Simulation summary

formula & space group & functional & result \\
\hline
Tl2HfCl4F2 & C2/m & r2SCAN + spin-orbit coupling & energy separation of the spin-split valence bands 0.00 meV; linear-in-k valence-band spin-splitting parameter 0.00 eV Å; magnitude of the conduction-band spin splitting 0.00 meV; k-linear conduction-band spin-splitting coefficient 0.00 eV Å \\
C18H5F5 & P-1 & r2SCAN + spin-orbit coupling & energy separation of the spin-split valence bands 0.00 meV; linear-in-k valence-band spin-splitting parameter 0.00 eV Å; magnitude of the conduction-band spin splitting 0.00 meV; k-linear conduction-band spin-splitting coefficient 0.00 eV Å \\
C15H16N2 & P-1 & r2SCAN + spin-orbit coupling & energy separation of the spin-split valence bands 0.00 meV; linear-in-k valence-band spin-splitting parameter 0.00 eV Å; magnitude of the conduction-band spin splitting 0.00 meV; k-linear conduction-band spin-splitting coefficient 0.00 eV Å \\
MoNa3N3 & Cc & r2SCAN + spin-orbit coupling & energy separation of the spin-split valence bands 0.00 meV; magnitude of the conduction-band spin splitting 0.00 meV \\
CH4FrN3 & Pnma & r2SCAN + spin-orbit coupling & energy separation of the spin-split valence bands 0.00 meV; linear-in-k valence-band spin-splitting parameter 0.00 eV Å; magnitude of the conduction-band spin splitting 0.00 meV; k-linear conduction-band spin-splitting coefficient 0.00 eV Å \\
KNaSnS2 & C2/m & r2SCAN + spin-orbit coupling & energy separation of the spin-split valence bands 0.00 meV; linear-in-k valence-band spin-splitting parameter 0.00 eV Å; magnitude of the conduction-band spin splitting 0.00 meV; k-linear conduction-band spin-splitting coefficient 0.00 eV Å \\
PbCu4P10 & R3m & r2SCAN + spin-orbit coupling & energy separation of the spin-split valence bands 0.00 meV; magnitude of the conduction-band spin splitting 6 meV; k-linear conduction-band spin-splitting coefficient 0.32 eV Å \\
Rb2PdSe16 & P-4b2 & r2SCAN + spin-orbit coupling & energy separation of the spin-split valence bands 0.00 meV; magnitude of the conduction-band spin splitting 0.00 meV \\
AuBiF6 & P41212 & r2SCAN + spin-orbit coupling & energy separation of the spin-split valence bands 0.00 meV; linear-in-k valence-band spin-splitting parameter 0.11 eV Å; magnitude of the conduction-band spin splitting 7 meV; k-linear conduction-band spin-splitting coefficient 0.10 eV Å \\
Cu4La4Cs2S9 & C2/m & r2SCAN + spin-orbit coupling & energy separation of the spin-split valence bands 0.00 meV; linear-in-k valence-band spin-splitting parameter 0.00 eV Å; magnitude of the conduction-band spin splitting 0.00 meV; k-linear conduction-band spin-splitting coefficient 0.00 eV Å \\
CsCa(N3)3·H2O & P-1 & r2SCAN + spin-orbit coupling & energy separation of the spin-split valence bands 0.00 meV; linear-in-k valence-band spin-splitting parameter 0.00 eV Å; magnitude of the conduction-band spin splitting 0.00 meV; k-linear conduction-band spin-splitting coefficient 0.00 eV Å \\
Bi3NaO4Br2 & Amm2 & r2SCAN + spin-orbit coupling & energy separation of the spin-split valence bands 13 meV; magnitude of the conduction-band spin splitting 270 meV; k-linear conduction-band spin-splitting coefficient 1.7 eV Å \\
Nb2SeSBr2 & Imm2 & r2SCAN + spin-orbit coupling & energy separation of the spin-split valence bands 0.00 meV; magnitude of the conduction-band spin splitting 6 meV; k-linear conduction-band spin-splitting coefficient 0.09 eV Å \\
Ba6RhN2Cl3 & C2/m & r2SCAN + spin-orbit coupling & energy separation of the spin-split valence bands 0.00 meV; linear-in-k valence-band spin-splitting parameter 0.00 eV Å; magnitude of the conduction-band spin splitting 0.00 meV; k-linear conduction-band spin-splitting coefficient 0.00 eV Å \\
GaSiS3 & P-31m & r2SCAN + spin-orbit coupling & energy separation of the spin-split valence bands 0.00 meV; linear-in-k valence-band spin-splitting parameter 0.00 eV Å; magnitude of the conduction-band spin splitting 0.00 meV; k-linear conduction-band spin-splitting coefficient 0.00 eV Å \\
Tl2Hg3S2 & Cmmm & r2SCAN + spin-orbit coupling & energy separation of the spin-split valence bands 0.00 meV; linear-in-k valence-band spin-splitting parameter 0.00 eV Å; magnitude of the conduction-band spin splitting 0.00 meV; k-linear conduction-band spin-splitting coefficient 0.00 eV Å \\
Rb3AgS2 & Ibam & r2SCAN + spin-orbit coupling & energy separation of the spin-split valence bands 0.00 meV; linear-in-k valence-band spin-splitting parameter 0.00 eV Å; magnitude of the conduction-band spin splitting 0.00 meV; k-linear conduction-band spin-splitting coefficient 0.00 eV Å \\
UY2O6 & Immm & r2SCAN + spin-orbit coupling & energy separation of the spin-split valence bands 0.00 meV; linear-in-k valence-band spin-splitting parameter 0.00 eV Å; magnitude of the conduction-band spin splitting 0.00 meV; k-linear conduction-band spin-splitting coefficient 0.00 eV Å \\
Ga2Se2S & I41md & r2SCAN + spin-orbit coupling & energy separation of the spin-split valence bands 0.00 meV; magnitude of the conduction-band spin splitting 0.00 meV; k-linear conduction-band spin-splitting coefficient 0.19 eV Å \\
C22H40N14S4 & P-1 & r2SCAN + spin-orbit coupling & energy separation of the spin-split valence bands 0.00 meV; linear-in-k valence-band spin-splitting parameter 0.00 eV Å; magnitude of the conduction-band spin splitting 0.00 meV; k-linear conduction-band spin-splitting coefficient 0.00 eV Å \\
HfSc3Tl3S8 & R-3m & r2SCAN + spin-orbit coupling & energy separation of the spin-split valence bands 0.00 meV; linear-in-k valence-band spin-splitting parameter 0.00 eV Å; magnitude of the conduction-band spin splitting 0.00 meV; k-linear conduction-band spin-splitting coefficient 0.00 eV Å \\
C18H18ClNOS & P-1 & r2SCAN + spin-orbit coupling & energy separation of the spin-split valence bands 0.00 meV; linear-in-k valence-band spin-splitting parameter 0.00 eV Å; magnitude of the conduction-band spin splitting 0.00 meV; k-linear conduction-band spin-splitting coefficient 0.00 eV Å \\
C8H8Br2F2 & P21/c & r2SCAN + spin-orbit coupling & energy separation of the spin-split valence bands 0.00 meV; linear-in-k valence-band spin-splitting parameter 0.00 eV Å; magnitude of the conduction-band spin splitting 0.00 meV; k-linear conduction-band spin-splitting coefficient 0.00 eV Å \\
Ta3SeIBr6 & P3m1 & r2SCAN + spin-orbit coupling & energy separation of the spin-split valence bands 21 meV; linear-in-k valence-band spin-splitting parameter 0.10 eV Å; magnitude of the conduction-band spin splitting 18 meV; k-linear conduction-band spin-splitting coefficient 0.11 eV Å \\